Computed values

cubic AlGeMo$_6$ (space group Pm-3, No. 200)
functional: vdW-DF-cx
cell volume: 118.9 Å³
number of atoms in the cell: 8

triclinic F$_{15}$O$_{17}$Te$_8$ (space group P-1, No. 2)
functional: HSE06
cell volume: 1167 Å³
number of formula units Z: 2
volume per atom: 14.59 Å³

monoclinic InMg$_2$Zr (space group C2/m, No. 12)
functional: SevenNet-0 (machine-learned potential)
cell volume (Z = 2): 174.6 Å³

orthorhombic HgLi$_2$S$_2$Se$_2$Si (space group Fmm2, No. 42)
functional: PBEsol
cell volume (Z = 4): 698.5 Å³

orthorhombic Au$_5$Cr (space group Cmmm, No. 65)
functional: MACE-MPA-0 (machine-learned potential)
cell volume (12 atoms): 213.2 Å³

cubic AlAu$_2$Hf (space group Fm-3m, No. 225)
functional: r²SCAN+rVV10
cell volume: 281.0 Å³
number of atoms in the cell: 16

cubic Cs$_2$I$_6$W (space group Fm-3m, No. 225)
functional: PBEsol
cell volume (Z = 4): 1419 Å³

orthorhombic GdO$_4$V$_2$ (space group Fddd, No. 70)
functional: r²SCAN+U
cell volume (Z = 8): 644.6 Å³

rhombohedral Al$_2$Ga$_2$In$_3$P$_7$ (space group R3m, No. 160)
functional: r2SCAN
cell volume (hexagonal axes): 949.8 Å³
number of formula units Z: 3

monoclinic As$_2$B$_4$C$_4$Ca$_3$Fe$_2$ (space group C2, No. 5)
functional: r2SCAN
cell volume (Z = 4): 786.6 Å³

monoclinic AcO$_4$P (space group P2$_1$/c, No. 14)
functional: r2SCAN
cell volume (24 atoms): 331.7 Å³

rhombohedral As$_4$Te$_3$ (space group R-3m, No. 166)
functional: r²SCAN+D3(BJ)
cell volume (hexagonal axes): 536.4 Å³
number of atoms in the cell: 21